Computed values

Within r2SCAN+rVV10, Cs2NaAsBr6 (Fm-3m) is found to have a D_calc of 4.22 g cm⁻³, a decomposition energy (negative if stable) of 25 meV/atom and an energy of cohesion of 2.87 eV/atom.
Within r2SCAN+U, Pu2ClF6 (Immm) is found to have a net magnetization of 1.00 Bohr magnetons per atom.
Within r2SCAN+rVV10 shifted to the HSE06 gap, Cs2Gd2Se3S (P3m1) is found to have a refractive index in the long-wavelength limit of 2.28, a high-frequency dielectric constant of 5.21, a refractive index at 589 nm of 2.43, a birefringence in the long-wavelength limit of 0.074, an optical anisotropy Δn (589 nm) of 0.110 and an energy at which direct absorption first reaches 1 per micrometre of 3.17 eV.
Electron transport in La2HfO5 (Pnma) was studied in r2SCAN + SOC, where its largest ratio of power factor to scattering time at 300 K with a thermopower of at least 100 μV/K in magnitude equals 3.1 ×10¹⁰ W/(m K² s).
Within HSE06, LiSr3NbO6 (R-3c) is found to have a calculated band gap E_g of 4.89 eV.
Within BLYP, calcite-type NiCO3 is found to have a cell length a of 4.682 Å and a unit cell dimension c of 15.136 Å. In experiments on NiCO3 (R-3c), a = 4.598, c = 14.723 Å (calcite type, 299 K, X-ray diffraction).
BaAuTe2 (I-42d) was studied in r2SCAN+rVV10, where its solar absorptance α_s (opaque) equals 68 %, its luminous transmittance of a 10 nm thick film equals 52 %, its bandwidth of hyperbolic dispersion equals 0.00 eV and its average interband ε₂ between 800 and 2500 nm equals 5.3.
Ga4B3As7 (R3) was studied in revTPSS, where its calculated band gap E_g equals 1.12 eV.